DFT results

Within r2SCAN+rVV10, the (112) Ga1 Y2 surface (Pnma, #62) (remark: perhaps lowered by a distortion) is found to have a surface energy σ of 1.30 J m⁻².
the (211) N2 Sr3 surface (Ia-3, #206) was studied in r2SCAN meta-GGA (remark: may be polar), where its surface energy σ equals 0.71 J m⁻².
Within r2SCAN meta-GGA, the (110) Cu3Au-type TiPt3 surface (half a plane of Pt termination above TiPt) is found to have a surface energy σ of 2.35 J m⁻².
Within r2SCAN+rVV10, the (211) surface of CuBTe2 (I-42d) is found to have a surface energy σ of 0.66 J m⁻².
the (101) Al1 Ca2 N4 P1 surface (P21/m, #11) was studied in r2SCAN meta-GGA, where its surface energy σ equals 1.32 J m⁻².
The (11-20) surface of GdScO3 (P63/mmc) (ending in GdScO3 over GdScO3) was studied in r2SCAN meta-GGA, where its surface energy σ equals 1.32 J m⁻².
the (010) In3 P1 Sb2 surface (Cm, #8) (13.4 Å thick film) was studied in DFT (PBEsol), where its surface energy σ equals 0.48 J m⁻².
the (2-1-12) O6 Si1 Sr1 Te1 surface (P312, #149) was studied in r2SCAN meta-GGA, where its surface energy σ equals 1.03 J m⁻².
Within WC, the (010) Ca2 Fe2 Ge2 N1 surface (C2/m, #12) (9.8 Å thick film) (remark: doubtful: it includes the strain energy of another functional's geometry) is found to have a surface energy σ of 1.76 J m⁻².
Within PET-OMAD-S+D3(BJ) (machine-learned potential), the (11-20) ordered In0.25Al0.75Sb surface (R3m, #160) (6.6 Å thick film) is found to have a surface energy σ of 0.79 J m⁻².
The (116) surface of Au7CdAl2 (I4/mmm) was studied in r2SCAN meta-GGA, where its surface energy σ equals 0.90 J m⁻².